First-principles data

| crystal | symmetry | theory | result |
|---|---|---|---|
| Be₄NaP₃ | R3̄m, rhombohedral | PBEsol | hole mass (harmonic mean over directions) 0.430 m_e |
| Al₃Ga₂InAs₆ | P3m1, trigonal | PBEsol | hole mass (harmonic mean over directions) 0.192 m_e |
| InAsS4 | I-4 | HLE17 | hole mass (harmonic mean over directions) 1.319 m_e |
| Mg2ZnSeTe2 | I-4m2 | r2SCAN | hole mass (harmonic mean over directions) 0.415 m_e |
| SrPb5Se6 | C2/m | r2SCAN | hole mass (harmonic mean over directions) 0.329 m_e |
| PbPtF₆ | R3̄, rhombohedral | r2SCAN | hole mass (harmonic mean over directions) 2.017 m_e; shear modulus (Hill average) 8.03 GPa; Young's modulus (Hill average) 21.21 GPa; elastic constant C11 28.56 GPa; elastic constant C12 11.00 GPa |
| InTlMgCl₄ | Cm, monoclinic | PBEsol | hole mass (harmonic mean over directions) 1.325 m_e; shear modulus (Hill average) 9.36 GPa; Young's modulus (Hill average) 23.28 GPa; highest zone-centre vibration of the computed cell 284.6 cm⁻¹; energy of mixing from MgTl2Cl4 and MgIn2Cl4 in the C2/m structure 1.479 meV/atom; Poisson's ratio (Hill average) 0.243 |
| ordered CaI₁.₅Br₀.₅ | P3̄m1, trigonal | LDA | hole mass (harmonic mean over directions) 0.561 m_e |